* NbTaO5(0 0 1) surface [#14], terminated by 2 O over Nb, from the bulk band edges: r2SCAN meta-GGA surface ionization energy 8.79 eV
* TiRb2Si3O9(10-12) surface [#176], terminated by O (out of SiO) over O (out of RbO), O, Rb (out of RbO), O, Si, Si (out of SiO) and Rb, from the bulk band edges: HSE06 hybrid DFT surface ionization energy 7.15 eV
* Ho2PoS2(0 1 1) surface [#71]: r2SCAN+rVV10 (remark: 4f levels left out) surface ionization energy 5.54 eV
* VCsO3(0 1 0) surface [#57], 18.2 Å slab: r2SCAN meta-GGA surface ionization energy 6.19 eV
* Ca4GeSe5(1 1 0) surface [#79], terminated by GeSe over CaSe, from the bulk band edges: HSE06 hybrid DFT surface ionization energy 5.90 eV
* perovskite RuYO3(0 1 0) surface, terminated by O over Ru, from the bulk band edges: r2SCAN meta-GGA surface ionization energy 5.20 eV
* PtGeSe(1 0 0) surface [#29], terminated by GeSe over Pt, from the bulk band edges: HSE06 hybrid DFT surface ionization energy 5.70 eV
* Rh2CdO4(1 0 0) surface [#227], terminated by half a plane of Cd over 2 O, from the bulk band edges: r2SCAN meta-GGA surface ionization energy 4.62 eV
* SrCaCu2As2 [P-3m1], (10-12) surface, ending in As over Cu, from the bulk band edges: HSE06 hybrid DFT surface ionization energy 3.24 eV
* Cs2Pt3HfTe6 [R-3m], (0001) surface: r2SCAN+rVV10 surface ionization energy 3.22 eV
* Ga4CdSb4Se(11-20) surface [#160], terminated by Ga4CdSb4Se over Ga4CdSb4Se, from the bulk band edges: HSE06 hybrid DFT surface ionization energy 4.84 eV
* Bi2BaO4(1 0 0) surface [#12], terminated by Bi over O, from the bulk band edges: r2SCAN+rVV10 surface ionization energy 4.87 eV
* wolframite-type MoMgO4(0 1 0) surface [#13], 5.7 Å slab: GGA-PBEsol surface ionization energy 7.04 eV
* Sn3Ge2Se10 [#12], 2D sheet, 2-layer stack: r2SCAN+D3(BJ) surface ionization energy 6.11 eV
* BaLaAgTe2S [Cmcm], (130) surface, ending in Ag over S, from the bulk band edges: HSE06 hybrid DFT surface ionization energy 4.76 eV
* YSeO3F(0 0 1) surface [#14], 10.6 Å slab: vdW-DF3-opt2 surface ionization energy 7.53 eV
* Sn5Ti3S12(1 0 -1) surface [#6], terminated by Sn over S, 2 S and Sn, from the bulk band edges: HSE06 hybrid DFT surface ionization energy 4.63 eV
* Al4BaO7(1 1 0) surface [#15], terminated by AlO over O, from the bulk band edges: HSE06 hybrid DFT surface ionization energy 6.36 eV
* Na3Fr2Br5(0 1 0) surface [#12], 4.7 Å slab: r2SCAN meta-GGA surface ionization energy 5.72 eV
* Cu2InGaTe4 [I-4], (110) surface, ending in Te over CuGa, from the bulk band edges: r2SCAN+rVV10 surface ionization energy 4.81 eV
* Bi3LiO4At2(1 1 0) surface [#38], 4.0 Å slab: HSE06 hybrid DFT surface ionization energy 5.66 eV
* NiRb3O2, (100)-oriented slab, roughly 9 Å in thickness, outermost Rb sites occupied by Cs: HSE06 hybrid DFT ionization energy 2.24 eV
* BiOS(1 1 2) surface [#139], terminated by Bi over S, from the bulk band edges: HSE06 hybrid DFT surface ionization energy 4.81 eV
* Sb2F7(0 1 1) surface [#11], terminated by half a plane of F over half a plane of F and F, from the bulk band edges: r2SCAN+rVV10 surface ionization energy 8.70 eV
* Ga2AuCuO4(10-10) surface [#187], terminated by CuO2 over 2 Ga, from the bulk band edges: HSE06 hybrid DFT surface ionization energy 5.52 eV
* Cu2YO4(1 1 0) surface [#88], terminated by O over Y, from the bulk band edges: r2SCAN meta-GGA surface ionization energy 5.22 eV
* ZrFe2SrO6(0 1 0) surface [#31], 11.0 Å slab: HSE06 hybrid DFT (remark: not the ground state; doubtful: the cells may be in different spin or electronic states, so their differences needn't come from the stated change) surface ionization energy 3.62 eV
* GaTe3 [P-3m1], (0001) surface: r2SCAN+D4 surface ionization energy 4.53 eV
* Zn4P6N12S(1 0 0) surface [#217], terminated by half a plane of P over 2 Zn, from the bulk band edges: r2SCAN meta-GGA surface ionization energy 6.72 eV
* Nb2SnO6(1 1 0) surface [#15], terminated by O over Sn, half a plane of O, Nb, 2 O and O, from the bulk band edges: HSE06 hybrid DFT surface ionization energy 6.01 eV
* Fe3Sr2O3Se2(1 0 0) surface [#55], terminated by Fe over O, from the bulk band edges: HSE06 hybrid DFT surface ionization energy 4.42 eV
* Bi3O2S3(0 0 1) surface [#139]: r2SCAN+rVV10 surface ionization energy 4.74 eV